orthorhombic iridium diphosphide (space group Fdd2) was studied in r2SCAN, where its unit cell volume (48 atoms) equals 735.8 Å³.

Within PET-OMat-S (machine-learned potential), tetragonal Au-In compound AuIn4 (space group I4/mmm) (remark: doubtful: it relaxed to a cell whose proportions differ from the given one's by over 8%) is found to have a unit cell volume of 253.5 Å³ and a number of atoms in the cell of 10.